Calculated properties

Task: estimate the r²SCAN result for Ti2NbAs2 (P4/mbm).
Answer: Re εr at 633 nm wavelength 0.58 and ε2 at 633 nm 19

Task: estimate the r²SCAN result for Ba2CaAu4Ga3 (P-4m2).
Answer: Re εr at 633 nm wavelength -6.6 and ε2 at 633 nm 16

Q: What does r²SCAN give for Sc4AuC2P (P-6m2)?
A: The Re εr at 633 nm wavelength is 15 and the ε2 at 633 nm is 23.

Q: What does r²SCAN give for La2Pd4Ge3P (P-4m2)?
A: The Re εr at 633 nm wavelength is 0.05 and the ε2 at 633 nm is 13.

Task: estimate the r²SCAN result for CuAgAu4 (Cmmm).
Answer: Re εr at 633 nm wavelength -11 and ε2 at 633 nm 5.9

Task: estimate the r²SCAN result for Au2SnAs (R-3m).
Answer: Re εr at 633 nm wavelength -28 and ε2 at 633 nm 23

Task: estimate the r²SCAN result for TiNbPtAl (Pmmm).
Answer: Re εr at 633 nm wavelength -5.6 and ε2 at 633 nm 16

Q: What does r²SCAN give for V4GaC3 (P63/mmc)?
A: The Re εr at 633 nm wavelength is 0.77 and the ε2 at 633 nm is 27.

Q: What does r²SCAN give for In8As (I4/mmm)?
A: The Re εr at 633 nm wavelength is -35 and the ε2 at 633 nm is 24.

Q: What does r²SCAN give for MoCrPt6 (P4/mmm)?
A: The Re εr at 633 nm wavelength is -1.8 and the ε2 at 633 nm is 30.

Q: What does r²SCAN give for MnCu5Sn2 (P4/mmm)?
A: The Re εr at 633 nm wavelength is -8.2 and the ε2 at 633 nm is 17.

Q: What does r2SCAN+rVV10 give for Y3BiSb2 (P-3m1)?
A: The Re εr at 633 nm wavelength is 10 and the ε2 at 633 nm is 13.

Task: estimate the r²SCAN result for Ca2MgZn7 (P-4m2).
Answer: Re εr at 633 nm wavelength -17 and ε2 at 633 nm 8.7

Task: estimate the r²SCAN result for Ca2Ni2Sn (C2/c).
Answer: Re εr at 633 nm wavelength -3.7 and ε2 at 633 nm 15

Task: estimate the r²SCAN result for HfPd5P (P4/mmm).
Answer: Re εr at 633 nm wavelength 9.8 and ε2 at 633 nm 27

Q: What does r²SCAN give for ZrRhPdPt (Pmmm)?
A: The Re εr at 633 nm wavelength is 20 and the ε2 at 633 nm is 31.

Task: estimate the r²SCAN result for Zr8ZnC4 (I4/m).
Answer: Re εr at 633 nm wavelength 1.8 and ε2 at 633 nm 13

Q: What does r2SCAN+rVV10 give for Y3SbTe2 (Immm)?
A: The Re εr at 633 nm wavelength is 3.7 and the ε2 at 633 nm is 3.4.

Task: estimate the r²SCAN result for Pd6In2B (Fm-3m).
Answer: Re εr at 633 nm wavelength -12 and ε2 at 633 nm 19

Task: estimate the r²SCAN result for Fe2MnSi (Fm-3m).
Answer: Re εr at 633 nm wavelength 12 and ε2 at 633 nm 21

Task: estimate the r²SCAN result for NbV3W2 (Cmmm).
Answer: Re εr at 633 nm wavelength 2.7 and ε2 at 633 nm 26

Q: What does r²SCAN give for MgPtZn3 (Cmcm)?
A: The Re εr at 633 nm wavelength is -15 and the ε2 at 633 nm is 18.

Q: What does r²SCAN give for SrMg3Ga2 (Immm)?
A: The Re εr at 633 nm wavelength is -1.9 and the ε2 at 633 nm is 28.

Q: What does r²SCAN give for Fe2PdAu (P4/mmm)?
A: The Re εr at 633 nm wavelength is -11 and the ε2 at 633 nm is 18.

Task: estimate the r²SCAN result for Pd2Au3In (Fddd).
Answer: Re εr at 633 nm wavelength -7.3 and ε2 at 633 nm 10

Task: estimate the r²SCAN result for NbV2Ir (Ama2).
Answer: Re εr at 633 nm wavelength -5.4 and ε2 at 633 nm 40

Task: estimate the r²SCAN result for SrAu6Zn (P4/mmm).
Answer: Re εr at 633 nm wavelength -12 and ε2 at 633 nm 9.9

Q: What does r²SCAN give for Lu2Mo2C3 (C2/m)?
A: The Re εr at 633 nm wavelength is 4.9 and the ε2 at 633 nm is 15.

Q: What does r²SCAN give for Ti5C4O (R-3m)?
A: The Re εr at 633 nm wavelength is 10 and the ε2 at 633 nm is 9.9.

Task: estimate the r²SCAN result for B2 NiSi.
Answer: Re εr at 633 nm wavelength -16 and ε2 at 633 nm 21

Q: What does r²SCAN give for PdSnAs (F-43m)?
A: The Re εr at 633 nm wavelength is -3.7 and the ε2 at 633 nm is 27.

Q: What does r²SCAN give for Ni2PtSi (P4/mmm)?
A: The Re εr at 633 nm wavelength is -8.5 and the ε2 at 633 nm is 40.